[r2SCAN+rVV10] Na₆BiS₂ (space group No. 164): conventional cell volume (9 atoms) = 233.9 Å³
[PET-MAD-S 1.6+D3(BJ) (machine-learned potential)] C₁₈H₁₀Cl₂O₂S₂ (space group No. 2): conventional cell volume = 379.1 Å³, number of formula units Z = 1, volume per atom = 11.15 Å³